First-principles data

Formula & Symmetry & Method & Result \\
\hline
LaCuTe2 & P21/c & r²SCAN+rVV10 & rms vibrational amplitude of lanthanum along a single axis at T = 298 K 0.100 angstrom; rms vibrational amplitude of copper along a single axis at T = 298 K 0.132 angstrom; rms vibrational amplitude of tellurium along a single axis at T = 298 K 0.098 angstrom \\
PbCdOCl₂ & P2₁/c & r²SCAN & rms vibrational amplitude of lead along a single axis at T = 298 K 0.132 angstrom; rms vibrational amplitude of cadmium along a single axis at T = 298 K 0.130 angstrom; rms vibrational amplitude of oxygen along a single axis at T = 298 K 0.119 angstrom; rms vibrational amplitude of chlorine along a single axis at T = 298 K 0.151 angstrom \\
Ho₂CoIn₈ & P4/mmm & r²SCAN & rms vibrational amplitude of holmium along a single axis at T = 298 K 0.083 angstrom; rms vibrational amplitude of cobalt along a single axis at T = 298 K 0.086 angstrom; rms vibrational amplitude of indium along a single axis at T = 298 K 0.096 angstrom \\
BaSr4Fe5O15 & P4/mmm & r²SCAN+U & rms vibrational amplitude of barium along a single axis at T = 298 K 0.064 angstrom; rms vibrational amplitude of strontium along a single axis at T = 298 K 0.076 angstrom; rms vibrational amplitude of iron along a single axis at T = 298 K 0.057 angstrom; rms vibrational amplitude of oxygen along a single axis at T = 298 K 0.089 angstrom \\
MgIn2P2 & P63/mmc & r²SCAN & rms vibrational amplitude of magnesium along a single axis at T = 298 K 0.125 angstrom; rms vibrational amplitude of indium along a single axis at T = 298 K 0.106 angstrom; rms vibrational amplitude of phosphorus along a single axis at T = 298 K 0.104 angstrom \\
M'-type TbTaO₄ & - & r²SCAN & rms vibrational amplitude of terbium along a single axis at T = 298 K 0.061 angstrom; rms vibrational amplitude of tantalum along a single axis at T = 298 K 0.055 angstrom; rms vibrational amplitude of oxygen along a single axis at T = 298 K 0.076 angstrom \\
Nd2MgRuO6 & P21/c & r²SCAN & rms vibrational amplitude of neodymium along a single axis at T = 298 K 0.077 angstrom; rms vibrational amplitude of magnesium along a single axis at T = 298 K 0.072 angstrom; rms vibrational amplitude of ruthenium along a single axis at T = 298 K 0.059 angstrom; rms vibrational amplitude of oxygen along a single axis at T = 298 K 0.084 angstrom \\
BaAuO₂ & C2/m & r²SCAN & rms vibrational amplitude of barium along a single axis at T = 298 K 0.111 angstrom; rms vibrational amplitude of gold along a single axis at T = 298 K 0.096 angstrom; rms vibrational amplitude of oxygen along a single axis at T = 298 K 0.110 angstrom \\
ZnPt3O6 & Cmmm & r²SCAN & rms vibrational amplitude of zinc along a single axis at T = 298 K 0.091 angstrom; rms vibrational amplitude of platinum along a single axis at T = 298 K 0.051 angstrom; rms vibrational amplitude of oxygen along a single axis at T = 298 K 0.068 angstrom \\
Li2PdO2 & Immm & r²SCAN & rms vibrational amplitude of lithium along a single axis at T = 298 K 0.108 angstrom; rms vibrational amplitude of palladium along a single axis at T = 298 K 0.070 angstrom; rms vibrational amplitude of oxygen along a single axis at T = 298 K 0.079 angstrom \\
Rb₄SnO₄ & P1̄ & r²SCAN & rms vibrational amplitude of rubidium along a single axis at T = 298 K 0.147 angstrom; rms vibrational amplitude of tin along a single axis at T = 298 K 0.106 angstrom; rms vibrational amplitude of oxygen along a single axis at T = 298 K 0.147 angstrom \\
Sc₃S & Cmcm & r²SCAN & rms vibrational amplitude of scandium along a single axis at T = 298 K 0.083 angstrom; rms vibrational amplitude of sulfur along a single axis at T = 298 K 0.087 angstrom \\
Li₂FeSiO₄ & Pmn2₁ & r²SCAN+U & rms vibrational amplitude of lithium along a single axis at T = 298 K 0.102 angstrom; rms vibrational amplitude of iron along a single axis at T = 298 K 0.088 angstrom; rms vibrational amplitude of silicon along a single axis at T = 298 K 0.069 angstrom; rms vibrational amplitude of oxygen along a single axis at T = 298 K 0.084 angstrom \\
Mg₂Al₂Te₂Se₃ & P3̄m1 & r²SCAN+rVV10 & rms vibrational amplitude of magnesium along a single axis at T = 298 K 0.127 angstrom; rms vibrational amplitude of aluminum along a single axis at T = 298 K 0.113 angstrom; rms vibrational amplitude of tellurium along a single axis at T = 298 K 0.111 angstrom; rms vibrational amplitude of selenium along a single axis at T = 298 K 0.113 angstrom \\
Ti₆O & P3̄1c & r²SCAN & rms vibrational amplitude of titanium along a single axis at T = 298 K 0.072 angstrom; rms vibrational amplitude of oxygen along a single axis at T = 298 K 0.070 angstrom \\
Ni₂GeSi & P2₁/m & r²SCAN & rms vibrational amplitude of nickel along a single axis at T = 298 K 0.071 angstrom; rms vibrational amplitude of germanium along a single axis at T = 298 K 0.072 angstrom; rms vibrational amplitude of silicon along a single axis at T = 298 K 0.072 angstrom \\
Ba₃CrO₆ & Cmc2₁ & r²SCAN & rms vibrational amplitude of barium along a single axis at T = 298 K 0.116 angstrom; rms vibrational amplitude of chromium along a single axis at T = 298 K 0.117 angstrom; rms vibrational amplitude of oxygen along a single axis at T = 298 K 0.154 angstrom \\
Na₃BO₃ & P2₁/c & r²SCAN & rms vibrational amplitude of sodium along a single axis at T = 298 K 0.116 angstrom; rms vibrational amplitude of boron along a single axis at T = 298 K 0.089 angstrom; rms vibrational amplitude of oxygen along a single axis at T = 298 K 0.113 angstrom \\
Cs4BiSbCl12 & I41/amd & r²SCAN+rVV10 & rms vibrational amplitude of cesium along a single axis at T = 298 K 0.168 angstrom; rms vibrational amplitude of bismuth along a single axis at T = 298 K 0.142 angstrom; rms vibrational amplitude of antimony along a single axis at T = 298 K 0.141 angstrom; rms vibrational amplitude of chlorine along a single axis at T = 298 K 0.174 angstrom \\
D019 WCo3 & P63/mmc & r²SCAN & rms vibrational amplitude of tungsten along a single axis at T = 298 K 0.053 angstrom; rms vibrational amplitude of cobalt along a single axis at T = 298 K 0.057 angstrom \\
SrSnS₃ & Cmcm & r²SCAN & rms vibrational amplitude of strontium along a single axis at T = 298 K 0.104 angstrom; rms vibrational amplitude of tin along a single axis at T = 298 K 0.088 angstrom; rms vibrational amplitude of sulfur along a single axis at T = 298 K 0.096 angstrom \\
AgCd₂AlSe₄ & I4̄2m & r²SCAN+rVV10 & rms vibrational amplitude of silver along a single axis at T = 298 K 0.185 angstrom; rms vibrational amplitude of cadmium along a single axis at T = 298 K 0.147 angstrom; rms vibrational amplitude of aluminum along a single axis at T = 298 K 0.113 angstrom; rms vibrational amplitude of selenium along a single axis at T = 298 K 0.127 angstrom \\
Al₂SbP & P4̄m2 & r²SCAN+rVV10 & rms vibrational amplitude of aluminum along a single axis at T = 298 K 0.095 angstrom; rms vibrational amplitude of antimony along a single axis at T = 298 K 0.090 angstrom; rms vibrational amplitude of phosphorus along a single axis at T = 298 K 0.089 angstrom \\
B1 CsH & - & r²SCAN+rVV10 & rms vibrational amplitude of cesium along a single axis at T = 298 K 0.197 angstrom; rms vibrational amplitude of hydrogen along a single axis at T = 298 K 0.232 angstrom \\